Calculated properties

With GGA-PBEsol, we obtain for trigonal Sn3Ge8C (#156) a cell volume V of 285.0 Å³ and a number of formula units Z of 1.